DFT results

Formula  Space group  Theory  Energy separation ΔE to the next valence band [eV]
UO2(O2)·4H2O  C2/c  r2SCAN+rVV10  0.00
Na2CaCeSe4  P2/m  r2SCAN+rVV10  0.00
SrMg2ZnF8  Cmmm  r²SCAN  0.01
LaZn3As3  P6_3/mmc  r²SCAN  0.00
monoclinic KClO3  P21/m  r²SCAN  0.00
SrMgSi2P4  I-4  r²SCAN  0.34
Ba2Be2O(BO3)2  P-6c2  r²SCAN  0.00
CdGaPS  R3m  r²SCAN  0.00
AgGaGe2Se6  Cc  r2SCAN+rVV10  0.00
BaSr4O5  C2/m  r²SCAN  0.00
CsTaSiS5  P-1  r2SCAN+rVV10  0.07
Cs4OsO6  R-3c  r²SCAN  0.00
KBi(SO4)Cl2  P2_12_12_1  r²SCAN  0.00
RhP3O9  P-1  r²SCAN  0.04
C13H12O4  P2_1  r2SCAN+rVV10  0.00
RbZnInAs2  C2/m  r2SCAN+rVV10  0.14